Q: What does derived from diffusion Monte Carlo on cohesion (with LDA's fixed nodes) and from the RPA on formation and cohesion (on r2SCAN's orbitals) give for monoclinic B₂O₉S₂ [#5]?
A: The RPA underestimate of E_coh is 0.31 eV per atom.